First-principles data

When Mo3Co3C in Fd-3m is calculated with r²SCAN, the magnetisation is 0.80 T and the spin polarisation at Fermi level is -13 %.

When NiIr7 in Fm-3m is calculated with r²SCAN, the magnetisation is 0.27 T and the spin polarisation at Fermi level is -12 %.

When PuBr3F in #1 is calculated with r2SCAN+rVV10, the magnetisation is 0.30 T.

We ran r²SCAN on Co6Zn5Ge in #10 and found that its magnetisation is 0.72 T and its spin polarisation at Fermi level is 8 %.

When Rb2KNpF8 in #119 is calculated with r²SCAN, the magnetisation is 0.11 T.

We ran r²SCAN on Sc13Al2 in #2 and found that its magnetisation is 0.022 T and its spin polarisation at Fermi level is -1 %.

When NiRh4Ir in #36 is calculated with r²SCAN, the magnetisation is 0.35 T and the spin polarisation at Fermi level is -2 %.

We ran r²SCAN on CsRbPd2O4 in #38 and found that its magnetisation is 0.13 T and its spin polarisation at Fermi level is -100 %.

When MnPO4 in #15 is calculated with r2SCAN+U, the magnetisation is 0.70 T.

We ran r2SCAN+U on Rb4LiPu3O12 in #87 and found that its magnetisation is 0.11 T.

We ran r2SCAN+rVV10 on TlBeMnTe3 in Cmcm and found that its magnetisation is 0.29 T and its spin polarisation at Fermi level is 92 %.

We ran r²SCAN on Ca2Ni4RhGe3 in #115 and found that its magnetisation is 0.044 T and its spin polarisation at Fermi level is -2 %.

When Fe4Co2SnSi in #115 is calculated with r²SCAN, the magnetisation is 1.45 T and the spin polarisation at Fermi level is -39 %.

When Nb2VCo9 in P4/mmm is calculated with r²SCAN, the magnetisation is 0.46 T and the spin polarisation at Fermi level is -89 %.

We ran r²SCAN on YFeRu in Imma and found that its magnetisation is 0.61 T and its spin polarisation at Fermi level is -15 %.

When MgVSn4 in #140 is calculated with r²SCAN, the magnetisation is 0.23 T and the spin polarisation at Fermi level is -58 %.

When K6CdF12 in #148 is calculated with r²SCAN, the magnetisation is 0.13 T and the spin polarisation at Fermi level is -100 %.

When TlNiOs2O8 in #147 is calculated with r2SCAN+U, the magnetisation is 0.063 T and the spin polarisation at Fermi level is 100 %.

We ran r²SCAN on Co2Ni3Pt in #166 and found that its magnetisation is 1.10 T and its spin polarisation at Fermi level is -69 %.

We ran r²SCAN on Mo3MnGa2C2 in #156 and found that its magnetisation is 0.25 T and its spin polarisation at Fermi level is -7 %.

We ran r²SCAN on Zr2Se in #129 and found that its magnetisation is 0.070 T and its spin polarisation at Fermi level is 37 %.

When MnTaSe4 in #12 is calculated with r2SCAN+rVV10, the magnetisation is 0.34 T and the spin polarisation at Fermi level is 57 %.

When Ca3Ni7Cu2 in #166 is calculated with r²SCAN, the magnetisation is 0.098 T and the spin polarisation at Fermi level is -35 %.

When Zr4FeGa in #124 is calculated with r²SCAN, the magnetisation is 0.10 T and the spin polarisation at Fermi level is -13 %.

We ran r²SCAN on TiFe2Rh in F-43m and found that its magnetisation is 1.07 T and its spin polarisation at Fermi level is 42 %.

When Cu2NiGeO4 in #42 is calculated with r2SCAN+U, the magnetisation is 0.26 T and the spin polarisation at Fermi level is -84 %.

We ran r²SCAN on CrCoRh2 in #139 and found that its magnetisation is 0.049 T and its spin polarisation at Fermi level is -37 %.

When Sc2CuGe2 in #12 is calculated with r²SCAN, the magnetisation is 0.052 T and the spin polarisation at Fermi level is -22 %.

When La2Co5Ni5 in Pmmm is calculated with r²SCAN, the magnetisation is 0.67 T and the spin polarisation at Fermi level is -55 %.

When KAg2NpCl8 in #2 is calculated with r2SCAN+rVV10, the magnetisation is 0.072 T.

When K3U3VSe8 in #166 is calculated with r2SCAN+rVV10, the magnetisation is 0.26 T and the spin polarisation at Fermi level is 100 %.

We ran r²SCAN on Y3C in #166 and found that its magnetisation is 0.11 T and its spin polarisation at Fermi level is 64 %.